Simulation summary

1. Dy4Sb3 [No. 220]: r2SCAN+rVV10 reflectance at 450 nm 38 %, reflectance at 550 nm 34 %, reflectance at 633 nm 41 %, reflectance at 650 nm 40 %
2. CaMgSn5 [No. 65]: r²SCAN reflectance at 450 nm 77 %, reflectance at 550 nm 78 %, reflectance at 633 nm 75 %, reflectance at 650 nm 75 %